DFT results

TiRh4Al3 (#123) by r²SCAN => volume of the conventional unit cell 108.9 Å³, number of atoms in the cell 8
Zr2O3 (#62) by r²SCAN => volume of the conventional unit cell (Z = 4) 223.2 Å³, volume per atom 11.16 Å³